Calculated properties

Mg2Rh5H13 (P4/mmm)
functional: r2SCAN
cell volume V (20 atoms): 176.8 Å³
volume per atom: 8.840 Å³